DFT results

silver chloroplatinate (Ag2PtCl6) in R-3, no. 148 by optB86b-vdW => magnetic moment per atom 0.00 μ_B/atom
Li2Hg2S3 in I213, no. 199 by HSE06+D3 => magnetic moment per atom 0.00 μ_B/atom
MgTiNi2Sb2 in I-42d, no. 122 by r2SCAN+rVV10 => magnetic moment per atom 0.00 μ_B/atom
Nb3AuB4 in P-6m2, no. 187 by r2SCAN meta-GGA => magnetic moment per atom 0.00 μ_B/atom
NaZr3TiN5 in C2/m, no. 12 by r2SCAN meta-GGA => magnetic moment per atom 0.00 μ_B/atom
CuNiTe2O8 in P21/c, no. 14 by HSE06 hybrid DFT => magnetic moment per atom 0.00 μ_B/atom
BaRh3Be2 in P6/mmm by GGA-PBE => magnetic moment per atom 0.00 μ_B/atom
Fe(BF4)F in C2/c, no. 15 by r2SCAN+U => magnetic moment per atom 0.00 μ_B/atom
Pb3ScCl9 in R-3, no. 148 by r2SCAN meta-GGA => magnetic moment per atom 0.00 μ_B/atom
wurtz-stannite AgCd2GaSe4 by r2SCAN+rVV10 => magnetic moment per atom 0.00 μ_B/atom
CsBeF3 in Pnma, no. 62 by r2SCAN0 => magnetic moment per atom 0.00 μ_B/atom
BaEr2Si3O10 in P21/m, no. 11 by r2SCAN meta-GGA (remark: 4f moments left out) => magnetic moment per atom 0.00 μ_B/atom
Ba6Zn5Ga5Si2 in P-6m2, no. 187 by r2SCAN meta-GGA => magnetic moment per atom 0.03 μ_B/atom
BaSnCl6 in P63/m, no. 176 by r2SCAN+rVV10 => magnetic moment per atom 0.00 μ_B/atom
HoRh2Ge2 in I4/mmm, no. 139 by r2SCAN meta-GGA (remark: 4f moments left out) => magnetic moment per atom 0.00 μ_B/atom
tripotassium vanadate (K3VO4) in P213, no. 198 by r2SCAN meta-GGA => magnetic moment per atom 0.00 μ_B/atom
Mg9Pd2Pb in P4/mmm, no. 123 by r2SCAN meta-GGA => magnetic moment per atom 0.00 μ_B/atom
La2Pd6Ge in Fm-3m by r2SCAN meta-GGA => magnetic moment per atom 0.00 μ_B/atom
2H delafossite YCuO2 by r2SCAN meta-GGA => magnetic moment per atom 0.00 μ_B/atom
tripotassium arsenide (K3As) in R3m, no. 160 by HSE06 hybrid DFT => magnetic moment per atom 0.00 μ_B/atom
SrAg in Cmcm, no. 63 by r2SCAN meta-GGA => magnetic moment per atom 0.00 μ_B/atom
Ca2AuAs in R-3m, no. 166 by r2SCAN+rVV10 => magnetic moment per atom 0.00 μ_B/atom
TlBa2TaO6 in I4/m by r2SCAN meta-GGA => magnetic moment per atom 0.00 μ_B/atom
strontium diiodide (SrI2) in Pca21, no. 29 by r2SCAN+rVV10 => magnetic moment per atom 0.00 μ_B/atom
ilmenite-type sodium manganese trichloride by r2SCAN+U+rVV10 (remark: the magnetic order is undecided) => magnetic moment per atom 0.00 μ_B/atom
discandium carbide (Sc2C) in P-3m1, no. 164 by GGA-PBE => magnetic moment per atom 0.00 μ_B/atom
LiYF4 in Cmcm by GGA-PBE => magnetic moment per atom 0.00 μ_B/atom
Y2CBr in P63/mmc, no. 194 by r2SCAN meta-GGA => magnetic moment per atom 0.00 μ_B/atom
LaPtAs in I41md, no. 109 by r2SCAN meta-GGA => magnetic moment per atom 0.00 μ_B/atom
Ag2PbMgSe4 in I-4, no. 82 by r2SCAN+rVV10 => magnetic moment per atom 0.00 μ_B/atom
La2YBi3Te2 in I4/mmm by r2SCAN meta-GGA => magnetic moment per atom 0.00 μ_B/atom
PbCdS2 in Cm by r2SCAN meta-GGA => magnetic moment per atom 0.00 μ_B/atom